Calculated properties

Crystal, Symmetry, Case, Method, Magnetic moment per atom [μB/atom]
monoclinic K3VF6, "C2/m, #12", -, r2SCAN+U, 0.20
tetragonal Co3NiCu3(100) slab, "I4mm, #107", film 5.0 angstroms in thickness, PBEsol, 0.83
monoclinic C5H9BCl3CuNO3, "Cc, #9", -, r2SCAN+rVV10, 0.00
trigonal Na2MoF6, "P-31m, #162", "biaxial ε∥ = +0.75%, (10-10) plane", r2SCAN, 0.22